Simulation summary

1. Zr3Al in Pm-3m: r2SCAN phonon-limited resistivity at 300 K along the best direction in r2SCAN, with any correction for spin-orbit coupling 36.51 μΩ cm
2. Sr2Ag12Al5 in No. 166: r2SCAN phonon-limited resistivity at 300 K along the best direction in r2SCAN, with any correction for spin-orbit coupling 15.61 μΩ cm